Calculated properties

Q: What does Boltzmann equation in PET-MAD, on a structure that the potential relaxed and DFT didn't give for As1 Cd1 P1 (I2$_1$2$_1$2$_1$, #24) (temperature: 300)?
A: The coherence fraction κ$_C$/κ$_L$ at 300 K (MLIP, BTE) is 1.99 %, the fractional four-phonon scattering rate Γ$_4$/Γ$_{tot}$ of heat-carrying phonons at 300 K from the Boltzmann transport equation (BTE) using an ML interatomic potential is 6.7 %, the phonon mean free path at which the normalized cumulative κ$_L$ reaches 0.5 (BTE with an MLFF, T = 300 K) is 50.8 nm, the κ$_{lat}$ (a axis, 300 K, MLIP-BTE) is 2.75 W/(m K), the lattice contribution to the thermal conductivity along b at 300 K (Boltzmann transport, ML interatomic potential) is 3.22 W/(m K) and the c-axis κ$_{lat}$ at 300 K from Boltzmann transport with a machine-learned force field is 4.86 W/(m K).

Q: What does r²SCAN give for a random alloy of Cu0.25Ag0.75AlS2 (I-42d)?
A: The mean atomic volume is 20.5 Å³ per atom.

Task: estimate the SevenNet-0 (machine-learned potential) result for BaMgSbH (P4/nmm).
Answer: K$_0$ 30 GPa

Task: estimate the r²SCAN result for Ag3 Ni1 Sc4 (P4/mmm, #123).
Answer: nearest-neighbour bond length d(Sc–Ni) 2.77 Å and nearest-neighbour bond length d(Sc–Ag) 2.94 Å

Q: What does PET-OMat-S (machine-learned potential) give for Pb1 V3 (Pm-3n, #223) (on the lattice of V3Pt)?
A: The wavenumber of the lowest-lying optical phonon at the Brillouin zone centre (negative if imaginary) is 84.83 cm⁻¹.

Q: What does r2SCAN+DMFT at 600 K, paramagnetic give for O5 Ti3 V1 (Cm, #8) (double counting: following, bands: r2scan, kelvin: 600)?
A: The paramagnetic DMFT band gap is 0.0 eV, the long-time local moment from DMFT is 2.15 Bohr magnetons and the DMFT local moment μ$_{loc}$ (instantaneous) is 2.48 Bohr magnetons.

Q: What does r²SCAN give for Ag2Au8Al3 (Cmmm)?
A: The mean atomic volume is 18.6 Å³ per atom.

Task: estimate the r2SCAN+rVV10 result for Ce2 K3 S6 Tl1 (C2/m, #12).
Answer: distance to the convex hull 37 meV per atom, cohesion energy 4.36 eV per atom, calculated density 3.97 g/cc and ΔE$_f$ with SOC -1.661 eV per atom